First-principles data

r2SCAN+rVV10 predicts that KInSe2 (C2/c) has an elastic constant (C11) of 39.5 GPa, an elastic constant (C12) of 22.8 GPa, an elastic constant (C13) of 16.6 GPa, an elastic constant (C22) of 38.4 GPa, an elastic constant (C23) of 15.6 GPa and an elastic constant (C33) of 40.5 GPa.
r²SCAN gives Cs2Cu3SnF12 (P21/c) an elastic constant (C11) of 54.0 GPa, an elastic constant (C12) of 20.9 GPa, an elastic constant (C13) of 21.3 GPa, an elastic constant (C22) of 69.4 GPa, an elastic constant (C23) of 18.0 GPa and an elastic constant (C33) of 60.8 GPa.
r²SCAN gives CaO2 (calcium peroxide) (Pna21) an elastic constant (C44) of 45.2 GPa, an elastic constant (C55) of 50.4 GPa and an elastic constant (C66) of 71.4 GPa.
r2SCAN+rVV10 predicts that C9H9Cl2NO (P-1) has an elastic constant (C11) of 17.1 GPa, an elastic constant (C12) of 8.1 GPa, an elastic constant (C13) of 11.8 GPa, an elastic constant (C22) of 19.1 GPa, an elastic constant (C23) of 6.6 GPa and an elastic constant (C33) of 22.8 GPa.
r²SCAN predicts that Pd5PtZn6 (Immm) (remark: elastically unstable) has an elastic constant (C11) of 270 GPa, an elastic constant (C12) of 136 GPa, an elastic constant (C13) of 83.0 GPa, an elastic constant (C22) of 244 GPa, an elastic constant (C23) of 136 GPa and an elastic constant (C33) of 267 GPa.
r²SCAN predicts that AgBiSn2S4 (P2/m) has an elastic constant (C46) of 9.9 GPa.
r²SCAN predicts that Sc2CuZn2 (C2/m) has an elastic constant (C46) of 13.1 GPa.
r²SCAN gives YPtGa6 (P4/mmm) an elastic constant (C11) of 121 GPa, an elastic constant (C12) of 69.1 GPa, an elastic constant (C13) of 88.6 GPa, an elastic constant (C33) of 124 GPa, an elastic constant (C44) of 28.5 GPa and an elastic constant (C66) of 20.0 GPa.
r²SCAN predicts that ScRhIn (P-62m) has an elastic constant (C11) of 174 GPa, an elastic constant (C12) of 130 GPa, an elastic constant (C13) of 88.8 GPa, an elastic constant (C33) of 133 GPa and an elastic constant (C44) of 51.9 GPa.
r²SCAN gives ScMgAgSn (Pmmm) an elastic constant (C44) of 40.7 GPa, an elastic constant (C55) of 46.6 GPa and an elastic constant (C66) of 57.5 GPa.
r2SCAN+rVV10 predicts that C18H20N4O4 (P1) has an elastic constant (C45) of -0.2 GPa, an elastic constant (C46) of -1.2 GPa and an elastic constant (C56) of -0.8 GPa.
r²SCAN gives GdS2 (P21/c) an elastic constant (C46) of 2.1 GPa.
r2SCAN+rVV10 gives Sm2Te3 (samarium(III) telluride) (Pnma) an elastic constant (C11) of 107 GPa, an elastic constant (C12) of 37.4 GPa, an elastic constant (C13) of 40.7 GPa, an elastic constant (C22) of 97.5 GPa, an elastic constant (C23) of 38.5 GPa and an elastic constant (C33) of 77.7 GPa.
r2SCAN+U predicts that V8O15 (P-1) has an elastic constant (C44) of 87.5 GPa, an elastic constant (C55) of 108 GPa, an elastic constant (C66) of 115 GPa, an elastic constant (C14) of -14.3 GPa, an elastic constant (C15) of 18.0 GPa and an elastic constant (C16) of 24.6 GPa.
r2SCAN+rVV10 gives Ba(AsF6)2 (P-1) an elastic constant (C45) of 3.9 GPa, an elastic constant (C46) of -2.0 GPa and an elastic constant (C56) of -1.7 GPa.
r²SCAN predicts that TiIr (Cmmm) has an elastic constant (C44) of 89.0 GPa, an elastic constant (C55) of 43.2 GPa and an elastic constant (C66) of 74.3 GPa.
r²SCAN gives IrPt6Zn (C2/m) an elastic constant (C11) of 368 GPa, an elastic constant (C12) of 222 GPa, an elastic constant (C13) of 193 GPa, an elastic constant (C22) of 347 GPa, an elastic constant (C23) of 216 GPa and an elastic constant (C33) of 377 GPa.
r²SCAN gives BaAlBO4 (Cm) (remark: elastically unstable) an elastic constant (C11) of 186 GPa, an elastic constant (C12) of 72.1 GPa, an elastic constant (C13) of 47.1 GPa, an elastic constant (C22) of 254 GPa, an elastic constant (C23) of 68.6 GPa and an elastic constant (C33) of 190 GPa.
r²SCAN gives Ba3Mg7Ge4 (C2/m) an elastic constant (C11) of 89.6 GPa, an elastic constant (C12) of 20.6 GPa, an elastic constant (C13) of 11.8 GPa, an elastic constant (C22) of 87.6 GPa, an elastic constant (C23) of 32.7 GPa and an elastic constant (C33) of 60.2 GPa.
r2SCAN+rVV10 predicts that KC4O3SF9 (P-1) has an elastic constant (C11) of 30.6 GPa, an elastic constant (C12) of 12.5 GPa, an elastic constant (C13) of 9.7 GPa, an elastic constant (C22) of 28.8 GPa, an elastic constant (C23) of 11.4 GPa and an elastic constant (C33) of 36.5 GPa.
r²SCAN predicts that BaSr2GaO4F (I4/mcm) has an elastic constant (C11) of 158 GPa, an elastic constant (C12) of 57.7 GPa, an elastic constant (C13) of 60.4 GPa, an elastic constant (C33) of 197 GPa, an elastic constant (C44) of 63.8 GPa and an elastic constant (C66) of 54.2 GPa.
r2SCAN+rVV10 gives C11H14N2O5 (P21) an elastic constant (C11) of 33.8 GPa, an elastic constant (C12) of 12.2 GPa, an elastic constant (C13) of 6.8 GPa, an elastic constant (C22) of 19.4 GPa, an elastic constant (C23) of 7.5 GPa and an elastic constant (C33) of 12.3 GPa.
r²SCAN gives KLi3PbO4 (P-1) an elastic constant (C44) of 33.9 GPa, an elastic constant (C55) of 41.8 GPa, an elastic constant (C66) of 38.0 GPa, an elastic constant (C14) of 10.7 GPa, an elastic constant (C15) of -4.1 GPa and an elastic constant (C16) of -7.4 GPa.
r²SCAN gives Sc2S3 (scandium(III) sulfide) (C2/c) an elastic constant (C46) of 7.3 GPa.
r2SCAN+rVV10 and r2SCAN gives Sn4SeS3 (Pm) an elastic constant (C46) of 0.2 GPa.
r²SCAN predicts that VNi4Al (C2/m) has an elastic constant (C46) of -29.9 GPa.
r²SCAN predicts that V4CN (P21/c) has an elastic constant (C44) of 173 GPa, an elastic constant (C55) of 130 GPa, an elastic constant (C66) of 123 GPa, an elastic constant (C15) of 0.6 GPa, an elastic constant (C25) of -0.3 GPa and an elastic constant (C35) of -0.1 GPa.
r2SCAN+rVV10 predicts that AsSF (P21/m) has an elastic constant (C44) of 18.0 GPa, an elastic constant (C55) of 10.0 GPa, an elastic constant (C66) of 6.9 GPa, an elastic constant (C15) of -2.4 GPa, an elastic constant (C25) of -1.5 GPa and an elastic constant (C35) of -3.8 GPa.
r2SCAN+rVV10 predicts that La4PtAsTe2 (P2/m) has an elastic constant (C44) of 38.5 GPa, an elastic constant (C55) of 33.2 GPa, an elastic constant (C66) of 24.4 GPa, an elastic constant (C15) of -2.8 GPa, an elastic constant (C25) of 11.0 GPa and an elastic constant (C35) of 4.4 GPa.
r²SCAN predicts that O-form diphosphorus pentoxide has an elastic constant (C44) of 8.3 GPa, an elastic constant (C55) of 40.0 GPa and an elastic constant (C66) of 39.2 GPa.
r²SCAN predicts that Ba3Rh4Cu2 (C2/m) has an elastic constant (C44) of 29.5 GPa, an elastic constant (C55) of 16.6 GPa, an elastic constant (C66) of 15.0 GPa, an elastic constant (C15) of -10.7 GPa, an elastic constant (C25) of 8.8 GPa and an elastic constant (C35) of 13.3 GPa.
r²SCAN predicts that CaMn4P2 (Cmmm) has an elastic constant (C44) of 17.0 GPa, an elastic constant (C55) of 58.7 GPa and an elastic constant (C66) of 13.9 GPa.